First-principles data

PET-MAD-S 1.6 (machine-learned potential) gives Pb₅SSeTe₃ (space group R3m, rhombohedral) a lowest optical phonon at the zone centre (negative if imaginary) of 26.76 cm⁻¹.
HISS+SOC predicts that Hf2CoZnGe2 (space group P3m1) has a density of states within about 0.2 eV of the Fermi level of 0.406 states/eV per atom.
r²SCAN gives a (100)-oriented surface of half-Heusler TiPtGe (space group F$\bar{4}$3m, cubic) (a half layer of Pt termination above TiGe) a work function of 4.24 eV.
r²SCAN gives Ga$_{4}$Al$_{3}$N$_{7}$ (space group R3m, rhombohedral) a hole mass (harmonic mean over directions) of 0.625 m_e.
r²SCAN predicts that KZn2(BO3)Br2 (space group R32) (remark: signs depend on the cell's orientation) has a Pockels coefficient (r11) of 0.48 pm/V and a Pockels coefficient (r41) of -0.06 pm/V.
PBEsol predicts that Hf$_{6}$In$_{2}$S (space group Fm$\bar{3}$m, cubic) has a shear modulus (Hill average) of 51.28 GPa, a Young's modulus (Hill average) of 134.3 GPa, an elastic constant C11 of 176.4 GPa, an elastic constant C12 of 88.06 GPa, an elastic constant C44 of 56.65 GPa and a Poisson's ratio (Hill average) of 0.309.
r2SCAN+SOC predicts that the (100) surface of InGaNSb (space group Pmn21) (5.7 Å film) has a surface ionization energy of 5.11 eV.
r2SCAN+rVV10 predicts that Cd$_{5}$OS$_{4}$ (space group I$\bar{4}$, tetragonal) has a density of 5.13 g/cm³, an energy above competing phases of 43 meV/atom and a cohesive energy of 3.01 eV/atom.
r2SCAN+rVV10 gives Ag$_{2}$GaSnTe$_{4}$ (space group Fmm2, orthorhombic) a field gradient Vzz (Ag) of 1.88 ×10²¹ V/m², a field gradient's asymmetry (Ag) of 0.41, a field gradient Vzz (Ga) of -1.18 ×10²¹ V/m², a field gradient's asymmetry (Ga) of 0.44, a quadrupole coupling size (Ga) of 4.86 MHz and a highest NQR line (Ga) of 2.51 MHz.
r2SCAN+SOC gives CB electrons in BiScSe$_{3}$ (space group P2$_{1}$/m, monoclinic) (remark: The undoped crystal's own electrons and holes change the coefficient by 10 μV/K or more up to 10¹⁸ per cm³ at 600 K and up to 10¹⁹ at 900 K, and the second set's often at heavier doping and lower temperature too. Those values hang on the gap, and on giving electrons and holes the same relaxation time. r2SCAN usually makes a gap too narrow. HSE06 gives these bands a gap of 0.84 eV) a highest power factor over relaxation time (300 K) of 4.4 ×10¹⁰ W/(m K² s), a highest power factor over relaxation time (600 K) of 11 ×10¹⁰ W/(m K² s) and a highest power factor over relaxation time (900 K) of 17 ×10¹⁰ W/(m K² s).
r²SCAN predicts that Sr$_{2}$HfZrO$_{6}$ (space group Fm$\bar{3}$m, cubic) has a bulk modulus of 171 GPa.
r2SCAN+rVV10 with HSE06 band edges gives orthorhombic ScAlN$_{2}$ (010) [wurtzite (10-10)]/orthorhombic Rb$_{2}$PtS$_{2}$ (001) a valence offset (film less substrate) of -0.35 eV and a conduction offset (film less substrate) of 1.45 eV.